First-principles data

CaLa3Au4 (I4/mmm) was studied in DFT (r2SCAN), where its shear modulus equals 17.0 GPa, its Young's modulus equals 47.0 GPa, its Poisson ratio equals 0.38, its density equals 9.90 g/cm³ and its hydrostatic bulk modulus equals 67.8 GPa.
Within DFT (r2SCAN), CaNiGa3 (Pm-3m) is found to have a shear modulus of 32 GPa and a Young's modulus of 84 GPa.
V2(SO4)3 (C2/c) was studied in r²SCAN+U, where its shear modulus equals 44.9 GPa, its Young's modulus equals 113 GPa, its Poisson ratio equals 0.26, its density equals 3.24 g/cm³, its hydrostatic bulk modulus equals 72.2 GPa and its universal anisotropy index equals 1.1.
CsFeBP2O8(OH) (P21/c) was studied in r²SCAN+U, where its shear modulus equals 29.6 GPa, its Young's modulus equals 72.9 GPa, its Poisson ratio equals 0.23, its density equals 3.46 g/cm³, its hydrostatic bulk modulus equals 35.8 GPa and its universal anisotropy index equals 2.4.
Within DFT (r2SCAN), Y2GeS (I41/amd) is found to have a shear modulus of 55.1 GPa, a Young's modulus of 134 GPa, a Poisson ratio of 0.22, a density of 4.99 g/cm³, a hydrostatic bulk modulus of 78.8 GPa and a universal anisotropy index of 0.53.
YMg16Al12 (I-43m) was studied in DFT (r2SCAN), where its shear modulus equals 24.4 GPa, its Young's modulus equals 64.0 GPa, its Poisson ratio equals 0.31, its density equals 2.32 g/cm³, its hydrostatic bulk modulus equals 56.1 GPa and its universal anisotropy index equals 0.39.
Within r²SCAN+rVV10, C12H15ClN2O2S (P-1) is found to have a shear modulus of 5.1 GPa, a Young's modulus of 13.6 GPa, a Poisson ratio of 0.34, a density of 1.54 g/cm³, a hydrostatic bulk modulus of 13.5 GPa and a universal anisotropy index of 3.3.
Ti3SnO8 (Immm) was studied in DFT (r2SCAN), where its shear modulus equals 110 GPa, its Young's modulus equals 285 GPa, its Poisson ratio equals 0.29, its density equals 4.98 g/cm³, its hydrostatic bulk modulus equals 224 GPa and its universal anisotropy index equals 1.7.